When ReMoTe4 (P-6m2) is calculated with rev-vdW-DF2, the cell volume V (Z = 1) is 157.2 Å³ and the volume per atom is 26.21 Å³.

We ran r2SCAN+rVV10 on samarium metaphosphate (SmP3O9) (C222_1) and found that its cell volume V (Z = 4) is 673.9 Å³.

When ZrHgAs2O6 (R-3) is calculated with DFT (r2SCAN), the cell volume V (hexagonal axes, Z = 3) is 658.8 Å³.

When Mo2Si (I4/mcm) is calculated with DFT-PBEsol, the cell volume V (12 atoms) is 170.9 Å³.

When Cd8Mg2S6TeSe3 (Pm) is calculated with SevenNet-l3i5+D3(BJ) (machine-learned potential), the cell volume V is 532.2 Å³ and the number of formula units Z is 1.

We ran DFT (r2SCAN) on ZrTi3As4 (P3m1) and found that its cell volume V is 144.6 Å³, its number of formula units Z is 1 and its volume per atom is 18.08 Å³.

When KScTe2 (P-42_1m) is calculated with AM05, the cell volume V (8 atoms) is 267.4 Å³.

When Ga2Ni3Ge (C2/m) is calculated with DFT (r2SCAN), the cell volume V (72 atoms) is 964.8 Å³.

We ran r2SCAN+rVV10 on BaNa5Cl7 (Cmcm) and found that its cell volume V (Z = 4) is 1233 Å³.

We ran DFT-PBEsol on HgAg2SiTe4 (I-42m) and found that its cell volume V is 492.8 Å³ and its number of atoms in the cell is 16.

We ran SOGGA on ZrS (P4/nmm) and found that its cell volume V (Z = 2) is 68.37 Å³.

We ran SevenNet-l3i5 (machine-learned potential) on InBi2S4Cl (C2/m) and found that its cell volume V is 414.4 Å³ and its number of formula units Z is 2.

We ran DFT (r2SCAN) on W4YB (C2/m) and found that its cell volume V is 2349 Å³ and its number of atoms in the cell is 144.

When beta-silver telluride (P2_1/c) is calculated with revPBE, the cell volume V (12 atoms) is 291.8 Å³.

When titanium dioxide (TiO2) (P6_222) is calculated with optB88-vdW, the cell volume V (Z = 3) is 179.5 Å³.

When Ga2ScN3 (Imm2) is calculated with PET-OMAD-S (machine-learned potential), the cell volume V (12 atoms) is 147.4 Å³.